When Ga8Ag3Ca3 [Immm] is calculated with r2SCAN, the volume is 19.4 Å³ per atom. We ran r2SCAN with spin–orbit coupling on hole carriers in langasite-type Zn3La3Ge2SbO14 (remark: The holes are so heavy that they may hop rather than move in bands, which the calculation assumes) and found that its Seebeck coefficient at 600 K (doping 1e+18 per cm³) is 800 μV/K, its Seebeck coefficient at 600 K (doping 1e+19 per cm³) is 601 μV/K, its Seebeck coefficient at 600 K (doping 1e+20 per cm³) is 403 μV/K and its Seebeck coefficient at 600 K (doping 1e+21 per cm³) is 206 μV/K. When SnPt3Sc2 [P-3m1] is calculated with r2SCAN, the nearest neighbours (Pt–Sn) is 2.78 Å and the nearest neighbours (Sc–Pt) is 2.78 Å. When Pb4P6N12S [I-43m] is calculated with r2SCAN shifted to the HSE06 gap, the refractive index at long wavelengths is 2.27, the electronic permittivity is 5.14, the refractive index at 589 nm is 2.36, the Abbe number is 19, the onset of direct absorption at 1 per μm is 3.62 eV and the calculated onset above band gap is 0.49 eV. We ran HSE06 with spin–orbit coupling on conduction electrons in cubic TiS2 and found that its highest power factor over relaxation time (with a coefficient of at least 100 microvolt per K, 600 K) is 11 ×10¹⁰ W/(m K² s) and its highest power factor over relaxation time (with a coefficient of at least 100 microvolt per K, 900 K) is 23 ×10¹⁰ W/(m K² s). When GaMnSe3 [Cmc2_1] is calculated with r2SCAN with spin–orbit coupling, the magnetic anisotropy constant is 0.34 MJ/m³, the magnetic anisotropy energy is 0.25 meV per magnetic atom, the magnetic anisotropy field is 2.1 T, the magnetic hardness parameter is 1.61, the bound on the energy product is 33 kJ/m³ and the spin magnetisation is 0.41 T. When BiSr2As2 [P4/mbm] is calculated with r2SCAN+rVV10, the volume is 28.4 Å³ per atom. When Mg0.125Zn0.875O/Cd0.1875Zn0.8125O on ZnO(10−10) is calculated with HSE06 with spin–orbit coupling, the electron barrier from the first layer into the second is -0.582 eV, the calculated first layer's gap is 2.73 eV and the calculated second layer's gap is 1.95 eV.